First-principles data

At the r2SCAN+SOC level, CuPd<sub>2</sub>Fe (space group I4/mmm) shows a magnetic anisotropy constant of -0.72 MJ/m³, a magnetic anisotropy energy of -0.24 meV per magnetic atom and a spin magnetisation of 0.85 T.

According to HSE06 hybrid DFT, the (10-11) surface of Sr3ScCrO6 (space group R-3c) (ending in half a plane of Cr over O, from the bulk band edges) has a surface electron affinity of 0.0 eV.

At the r2SCAN+U level, MnZn<sub>3</sub>O<sub>4</sub> (space group Pmn2<sub>1</sub>) shows a hole mass (along a) of 1.1 m_e, a hole mass (along b) of 2.5 m_e and a hole mass (along c) of 3.6 m_e.

According to r2SCAN+rVV10, 1T-silicon ditelluride has a formation energy of 0.0 eV per atom.

At the r2SCAN+SOC level, Mg3La4Y (space group P4/mmm) (remark: doubtful: it includes the strain energy of another functional's geometry) shows a formation energy of -0.1 eV per atom.

According to r2SCAN with the gap of HSE06, with independent particles, AlSrSiN<sub>3</sub> (space group P2<sub>1</sub>) has a highest principal refractive index at 450 nm of 2.20.

According to r2SCAN meta-GGA, Al<sub>4</sub>Cr (space group I4/m) has a states at the Fermi level per eV per atom of its element (Cr 3d) of 0.68 and a states at the Fermi level per eV per atom of its element (Al 3p) of 0.26.

According to r2SCAN meta-GGA, Zn<sub>2</sub>CaAs<sub>2</sub> (space group P-3m1) has a formation energy of -0.8 eV per atom.

At the r2SCAN+rVV10 level, NaYSn2Cl8 (space group P2/m) shows a field gradient Vzz (Na) of 0.40 ×10²¹ V/m², a field gradient's asymmetry (Na) of 0.89, a quadrupole coupling size (Na) of 1.00 MHz, a highest NQR line (Na) of 0.562 MHz, a field gradient Vzz (Y) of 2.25 ×10²¹ V/m² and a field gradient's asymmetry (Y) of 0.07.

According to r2SCAN+rVV10 shifted to the HSE06 gap, Na2Cd2Se2S (space group C2/m) has a calculated onset above band gap of 0.08 eV, an onset of direct absorption at 10 per μm of 3.25 eV, a direct absorption at 589 nm of 0.00 per μm and an efficiency of an ideal solar cell 0.5 μm thick by direct absorption of 16.3 %.

According to r2SCAN meta-GGA, Pr<sub>2</sub>O<sub>2</sub>Te (praseodymium oxytelluride) (space group I4/mmm) (at a temperature of 300 K) has a median speed (heat carriers along the best direction) of 1.8 km/s and a median lifetime (heat carriers along the best direction) of 8.2 ps.

According to r2SCAN with HSE06 band edges, a N-on-Si antisite defect in gamma-silicon nitride (8a site at (0.12, 0.12, 0.12)) (remark: further charges may be stable) has a transition level above valence band (+1/0) of 2.01 eV, a transition level below conduction band (+1/0) of 2.74 eV, a transition level above valence band (0/-1) of 2.45 eV, a transition level below conduction band (0/-1) of 2.30 eV, a transition level above valence band (-1/-2) of 3.51 eV and a transition level below conduction band (-1/-2) of 1.24 eV.

According to SevenNet-0 (machine-learned potential), IrCrTa<sub>2</sub> (space group P4/mmm) has a lowest optical phonon at the zone centre (negative if imaginary) of 44.57 cm⁻¹.

At the r2SCAN+rVV10 level, a film of tetragonal Ba<sub>4</sub>Sb<sub>2</sub>O(001) on monoclinic AlGa<sub>3</sub>N<sub>4</sub>(010) [wurtzite (11-20)] shows a work of separation of 0.929 J/m², a shortest distance across of 2.74 Å and an interface dipole of -0.571 eV.

At the HSE06 hybrid DFT level, Pd<sub>4</sub>Nb (space group I4/m) (-1% (001) biaxial strain) shows a lowest optical phonon at the zone centre (negative if imaginary) of 128.3 cm⁻¹.

According to r2SCAN with HSE06 band edges, a Ga-on-Zn antisite defect in defect chalcopyrite zinc thiogallate (optimal growth conditions for forming the defect) has a formation energy with Fermi level in mid gap of -0.17 eV.

At the r2SCAN meta-GGA level, Zn3ScGaO6 (space group R3m) shows an elastic constant (C11) of 258 GPa, an elastic constant (C12) of 142 GPa, an elastic constant (C13) of 117 GPa, an elastic constant (C33) of 276 GPa, an elastic constant (C44) of 48.8 GPa and an elastic constant (C14) of -4.0 GPa.

According to r2SCAN meta-GGA, CrW<sub>2</sub>Ta (space group F-43m) has a volume of 15 Å³ per atom.

At the rMS-RPBEl level, Mn<sub>6</sub>WMo<sub>2</sub>Si<sub>3</sub> (space group C2/m) (remark: doubtful: it includes the strain energy of another functional's geometry) shows a formation energy of -0.2 eV per atom.

According to derived from AMSET without the carriers' screening of phonons (r2SCAN's bands fitted to HSE06's, with spin-orbit coupling), and from the phonons' Boltzmann equation (r2SCAN+rVV10), CdZnSeS (space group R3m) has a peak figure of merit with holes at 600 K for the lattice scaled from 300 K of 0.126.

According to HSE06 hybrid DFT, CdSe (cadmium selenide) (space group P4<sub>2</sub>/mnm) (+2.4% shear deformation between [110] and [001]) has a mean distance to the nearest neighbour of 2.633 Å, a shortest distance from Se to its first shell of neighbours of 2.631 Å and a longest distance from Se to its first shell of neighbours of 2.695 Å.

According to r2SCAN+rVV10, amorphous Zn65In25Sn10 oxide (remark: a learned potential made the glass; this method failed its lab check; its conductivities tend to be low) has a Allen-Feldman thermal conductivity (100 K) of 0.468 W/(m K), a Allen-Feldman thermal conductivity (150 K) of 0.606 W/(m K), a Allen-Feldman thermal conductivity (200 K) of 0.700 W/(m K), a Allen-Feldman thermal conductivity (250 K) of 0.762 W/(m K), a Allen-Feldman thermal conductivity (400 K) of 0.856 W/(m K) and a Allen-Feldman thermal conductivity (500 K) of 0.883 W/(m K).

At the DFT (PBEsol) level, Al substituting for Fe (site 1 of 3) in PdFe<sub>3</sub>Ti<sub>4</sub> (space group P4/mmm) (1 out of 12) shows a density of states within about 0.4 eV of the Fermi level of 0.901 states/eV per atom, a spin polarisation near the Fermi level of 16.90 %, a net spin moment of the cell of 2.268 μB and a largest spin moment on one atom of 0.592 μB.

At the r2SCAN meta-GGA level, CeDyZn2As2O2 (space group P4mm) (remark: 4f levels left out) shows a net moment without the 4f moments of Dy of 1 μB per formula unit and a magnetisation without the 4f moments of Dy of 0.082 T.